First-principles data

At the HSE06 + SOC level, Sr2MgBi2 (space group Cmc21) shows an intrinsic c-axis conductivity normalised by the relaxation time τ at 300 K of 9.9e-05 ×10¹⁸ per Ω m s, an intrinsic c-axis conductivity normalised by the relaxation time τ at 600 K of 0.023 ×10¹⁸ per Ω m s and an intrinsic c-axis conductivity normalised by the relaxation time τ at 900 K of 0.19 ×10¹⁸ per Ω m s.

According to DFT (r2SCAN), the (001) surface plane of Zr₆C₃N₂ (space group No. 12) (top layer a half layer of N, then 3 Zr) has a work function φ of 4.17 eV.

According to hybrid DFT (HSE06), CmPtP (space group No. 187) has a calculated Eg of 0.00 eV.

At the DFT (r2SCAN) level, Y₈Mg (space group No. 69) shows an on-site magnetic moment m_Mg of 0.05 Bohr magnetons.